Computed values

We ran r²SCAN on amorphous Mg61Ta32Ni7 (remark: a learned potential made the glass; the alloy has partly unmixed; some cells are partly ordered) and found that its N(E<sub>F</sub>) is 0.56 per eV per atom and its unrenormalised electronic heat capacity coefficient is 1.6 ×10⁻⁴ k_B/K per atom. In the lab, Na3Mn4Te6 (C2/m) shows a density of 3.952 g/cm³ (single crystal, X-ray density, single-crystal X-ray diffraction). We ran r2SCAN+rVV10 on Na3Mn4Te6 in C2/m and found that its E above hull is 44 meV per atom, its cohesive energy E<sub>c</sub> is 3.20 eV per atom, its N(E<sub>F</sub>) is 0.28 per eV per atom, its γ<sub>bare</sub> is 8.7 mJ/(mol K²), its ρ is 4.59 g/cc and its ΔH<sub>f</sub> (incl. SOC) is -0.710 eV per atom. We ran r²SCAN on V<sub>4</sub>FeRu<sub>3</sub> in Pmmm and found that its E above hull is 57 meV per atom, its cohesive energy E<sub>c</sub> is 5.53 eV per atom, its N(E<sub>F</sub>) is 0.98 per eV per atom, its γ<sub>bare</sub> is 18.48 mJ/(mol K²) and its ρ is 8.88 g/cc. We ran PBEsol+DMFT on AlNiO<sub>3</sub> in R3c and found that its electronic heat capacity coefficient is 15.970 mJ/(mol K²). When Co<sub>2</sub>NiMgN in P4/mmm is calculated with PBEsol+DMFT, the electronic heat capacity coefficient is 34.800 mJ/(mol K²). When non-crystalline (ZrO<sub>2</sub>)<sub>0.83</sub>(Ta<sub>2</sub>O<sub>5</sub>)<sub>0.17</sub> is calculated with r2SCAN+rVV10 (remark: a learned potential made the glass), the phonon contribution to the entropy at 300 K is 2.32 k_B per atom and the ZPE is 69.5 meV per atom. We ran PBEsol+DMFT on CrB-type vanadium monoboride (VB) in Cmcm and found that its electronic heat capacity coefficient is 1.746 mJ/(mol K²). When non-crystalline Sb<sub>60</sub>Se<sub>40</sub> (at.%) is calculated with r2SCAN+rVV10 (remark: a learned potential made the glass), the phonon contribution to the entropy at 300 K is 5.56 k_B per atom and the ZPE is 20.2 meV per atom. When Y<sub>2</sub>PtCu in P2<sub>1</sub>/m is calculated with r²SCAN, the E above hull is 0.0 meV per atom, the cohesive energy E<sub>c</sub> is 5.29 eV per atom, the N(E<sub>F</sub>) is 0.58 per eV per atom, the γ<sub>bare</sub> is 5.48 mJ/(mol K²), the ρ is 8.29 g/cc and the ΔH<sub>f</sub> (incl. SOC) is -0.830 eV per atom. When FeNi6Ge in P4/mmm is calculated with r²SCAN, the E above hull is 16 meV per atom, the cohesive energy E<sub>c</sub> is 4.73 eV per atom, the N(E<sub>F</sub>) is 0.59 per eV per atom, the γ<sub>bare</sub> is 11.20 mJ/(mol K²) and the ρ is 9.09 g/cc. When Mn<sub>2</sub>Co<sub>2</sub>Al<sub>7</sub> in C2/m (ε<sub>biax</sub> = -1% in the (001) plane) is calculated with PBEsol+DMFT, the electronic heat capacity coefficient is 75.69 mJ/(mol K²). We ran r2SCAN, quasi-harmonic to first order, at constant pressure, with the electrons' part, if any on AgTa<sub>4</sub>S<sub>8</sub> in P6<sub>3</sub>/mmc and found that its r2SCAN isobaric heat capacity at 300 K is 296 J/(mol K).